Computed values

AgMnSnSe4 in Imma by r2SCAN meta-GGA => nearest-neighbour bond length d(Ag–Se) 2.56 angstrom, nearest-neighbour bond length d(Mn–Se) 2.60 angstrom, nearest-neighbour bond length d(Sn–Se) 2.69 angstrom